Q: What does r²SCAN give for Bi5Al2O12(100) surface [#12]?
A: The adsorption energy of whole CH4 in r2SCAN is -0.13 eV.

Task: estimate the r²SCAN result for Ba8Nb7O24(0001) surface [#164].
Answer: adsorption energy of whole CH4 in r2SCAN -0.14 eV